CdCl2 in R-3m, no. 166, at 300 K by r2SCAN+rVV10 -> frequency below which heat is carried in 100 nm grains (50%) 52 cm-1, frequency below which heat is carried in 100 nm grains (90%) 142 cm-1
La2AlCrO6 in C2/m, at 300 K by r2SCAN+U -> frequency below which heat is carried in 100 nm grains (50%) 108 cm-1, frequency below which heat is carried in 100 nm grains (90%) 401 cm-1
Ba4Hf3TiO12 in Amm2, at 300 K by r²SCAN -> frequency below which heat is carried in 100 nm grains (50%) 120 cm-1, frequency below which heat is carried in 100 nm grains (90%) 321 cm-1
GaCr3HfSe8 in R3m, no. 160, at 600 K by r²SCAN -> frequency below which heat is carried in 100 nm grains (50%) 45 cm-1, frequency below which heat is carried in 100 nm grains (90%) 105 cm-1
Mg2PdO4 in Imma, at 600 K by r²SCAN -> frequency below which heat is carried in 100 nm grains (50%) 120 cm-1, frequency below which heat is carried in 100 nm grains (90%) 290 cm-1
K2CaThSe4 in P2/m, no. 10, at 300 K by r2SCAN+rVV10 -> frequency below which heat is carried in 100 nm grains (50%) 60 cm-1, frequency below which heat is carried in 100 nm grains (90%) 122 cm-1
LaAu3Sc4O12 in Im-3, no. 204, at 600 K by r²SCAN -> frequency below which heat is carried in 100 nm grains (50%) 82 cm-1, frequency below which heat is carried in 100 nm grains (90%) 247 cm-1
AmOBr in P4/nmm, at 300 K by r2SCAN+rVV10 -> frequency below which heat is carried in 100 nm grains (50%) 65 cm-1, frequency below which heat is carried in 100 nm grains (90%) 350 cm-1
RuAl2 in I4/mmm, at 300 K by r²SCAN -> frequency below which heat is carried in 100 nm grains (50%) 160 cm-1, frequency below which heat is carried in 100 nm grains (90%) 318 cm-1
BaSO4 in Pnma, no. 62, at 300 K by r²SCAN -> frequency below which heat is carried in 100 nm grains (50%) 46 cm-1, frequency below which heat is carried in 100 nm grains (90%) 172 cm-1
In2MoO6 in P4_2/mnm, no. 136, at 600 K by r²SCAN -> frequency below which heat is carried in 100 nm grains (50%) 97 cm-1, frequency below which heat is carried in 100 nm grains (90%) 208 cm-1
Nb2Co2GaBi in I-42d, no. 122, at 600 K by r²SCAN -> frequency below which heat is carried in 100 nm grains (50%) 78 cm-1, frequency below which heat is carried in 100 nm grains (90%) 176 cm-1
Pm2O3 in Ia-3, no. 206, at 600 K by r²SCAN -> frequency below which heat is carried in 100 nm grains (50%) 56 cm-1, frequency below which heat is carried in 100 nm grains (90%) 135 cm-1
SrV2O(PO4)2 in Pnma, no. 62, at 300 K by r2SCAN+U -> frequency below which heat is carried in 100 nm grains (50%) 81 cm-1, frequency below which heat is carried in 100 nm grains (90%) 343 cm-1
SrNiC2 in Amm2, no. 38, at 300 K by r²SCAN -> frequency below which heat is carried in 100 nm grains (50%) 111 cm-1, frequency below which heat is carried in 100 nm grains (90%) 302 cm-1
BaLaAgO3 in P2_1/m, no. 11, at 300 K by r²SCAN -> frequency below which heat is carried in 100 nm grains (50%) 58 cm-1, frequency below which heat is carried in 100 nm grains (90%) 162 cm-1
Ba6ZrS8 in Fm-3m, at 300 K by r2SCAN+rVV10 -> frequency below which heat is carried in 100 nm grains (50%) 44 cm-1, frequency below which heat is carried in 100 nm grains (90%) 107 cm-1
MgFe3Cr8O16 in P-4m2, no. 115, at 300 K by r2SCAN+U -> frequency below which heat is carried in 100 nm grains (50%) 93 cm-1, frequency below which heat is carried in 100 nm grains (90%) 267 cm-1
SrCaCu2F8 in I-4, no. 82, at 300 K by r²SCAN -> frequency below which heat is carried in 100 nm grains (50%) 55 cm-1, frequency below which heat is carried in 100 nm grains (90%) 192 cm-1
MgPSe2S in C2/m, no. 12, at 600 K by r2SCAN+rVV10 -> frequency below which heat is carried in 100 nm grains (50%) 48 cm-1, frequency below which heat is carried in 100 nm grains (90%) 92 cm-1
CrOCl in Pmmn, at 300 K by r2SCAN+U+rVV10 -> frequency below which heat is carried in 100 nm grains (50%) 146 cm-1, frequency below which heat is carried in 100 nm grains (90%) 345 cm-1
Ba4OI6 in P6_3mc, no. 186, at 300 K by r2SCAN+rVV10 -> frequency below which heat is carried in 100 nm grains (50%) 24 cm-1, frequency below which heat is carried in 100 nm grains (90%) 88 cm-1
SrCu(SO4)2 in P-1, at 300 K by r²SCAN -> frequency below which heat is carried in 100 nm grains (50%) 72 cm-1, frequency below which heat is carried in 100 nm grains (90%) 215 cm-1
CoMnSc2O6 in P2_1/c, no. 14, at 600 K by r2SCAN+U -> frequency below which heat is carried in 100 nm grains (50%) 95 cm-1, frequency below which heat is carried in 100 nm grains (90%) 407 cm-1